r2SCAN+rVV10 run on CsLiPb2Br6 (space group R3) finished: electron mass (in the ab plane) = 1.0 m_e, electron mass (along c) = 0.48 m_e
DFT (r2SCAN) run on K2Pt(H2O2)(CN)4 (space group C2/c) finished: electron mass (along c) = 0.19 m_e, electron mass (along b) = 6.5 m_e, electron mass (normal to the bc plane) = 7.5 m_e
DFT (r2SCAN) run on Cs3Bi(AsO4)2 (space group P-3m1) finished: electron mass (in the ab plane) = 0.34 m_e, electron mass (along c) = 2.6 m_e
r2SCAN+rVV10 run on TlSmTe2 (space group R-3m) finished: electron mass (in the ab plane) = 0.40 m_e, electron mass (along c) = 4.3 m_e